DFT results

crystal  space group  case  functional  remark  result
Cs2BaP2O7  P21/c  -  r2SCAN  -  EFG V_zz (Ba) 4.36 ×10²¹ V/m²; EFG asymmetry (Ba) 0.49; unsigned quadrupole coupling constant (QCC) of Ba 24.9 MHz; highest NQR transition frequency for Ba 13.0 MHz
Cr5Mn  C2/m  -  r2SCAN  -  E_form 0.0 eV per atom
YRu2Sb2  I4/mmm  Mössbauer signal from 121Sb nuclei  r2SCAN  -  δ(Sb) relative to InSb 2.24 mm/s; Mössbauer quadrupole coupling of antimony -6.06 mm/s; EFG V_zz (Sb) 13.8 ×10²¹ V/m²; EFG asymmetry (Sb) 0.00
La4GeBiN  Cmcm  -  r²SCAN+rVV10  -  DOS at E_F 0.51 per eV per atom
AgZnGaSe3  Cm  -  MACE-MPA-0 (machine-learned potential)  without LO-TO splitting  maximum zone-center phonon frequency (no LO-TO splitting) 240 1/cm
ordered Ba0.5Sr0.5AgSb  P-3m1  -  r²SCAN+rVV10  -  first-neighbor distance r(Ag–Sb) 2.78 angstrom; first-neighbor distance r(Sr–Ag) 3.44 angstrom; first-neighbor distance r(Ba–Sb) 3.60 angstrom
YFe2Co9  P4/mbm  -  r2SCAN  -  E_form -0.1 eV per atom
amorphous 43.9In2O3-36GeO2-20.1ZrO2 (mol%)  -  -  r²SCAN+rVV10  a learned potential made the glass  harmonic lattice specific heat C_V at 500 K 0.470 J/(g K); harmonic lattice specific heat C_V at 600 K 0.485 J/(g K)
AgAuZnSiTe4  I-4  -  r²SCAN+D3(BJ)  doubtful: it includes the strain energy of another functional's geometry  formation energy referenced to the I-42m phases of Au2ZnSiTe4 and Ag2ZnSiTe4 1.308 meV/atom
V6IrGa  Amm2  -  r2SCAN  -  N(E_F) with SOC 0.37 per eV per atom
CrV2Se6  C2/m  -  r²SCAN+rVV10  -  EFG V_zz (Cr) 3.22 ×10²¹ V/m²; EFG asymmetry (Cr) 0.96; unsigned quadrupole coupling constant (QCC) of Cr 11.7 MHz; highest NQR transition frequency for Cr 6.68 MHz; EFG V_zz (V) -3.69 ×10²¹ V/m²; EFG asymmetry (V) 0.68
Y3Co2Ni7  R-3m  -  r2SCAN  -  mean Y Bader volume 14.4 Å3; mean Co Bader volume 13.0 Å3; mean Ni Bader volume 14.6 Å3
příbramite (CuSbSe2)  Pnma  Sb on Cu's site, in the growth that favours it most  r²SCAN+rVV10 with HSE06 band edges  further charges may be stable  defect formation energy E^f for a mid-gap Fermi level 1.92 eV
ZnNiF5  C2/c  -  r²SCAN+U  elastically unstable  elastic stiffness constant C11 165 GPa; elastic stiffness constant C12 18.0 GPa; elastic stiffness constant C13 52.6 GPa; elastic stiffness constant C22 162 GPa; elastic stiffness constant C23 62.0 GPa; elastic stiffness constant C33 123 GPa
Ge2O3F2  P-1  -  r2SCAN  -  u_rms(F) along a at 298 K 0.079 angstrom; rms displacement u_rms of F along [010] at T = 298 K 0.078 angstrom; rms thermal displacement of F atoms parallel to c at 298 K 0.076 angstrom
Cs2KTlO3  C2/m  -  r²SCAN + SOC  -  bandgap (r2SCAN, SOC included) 2.09 eV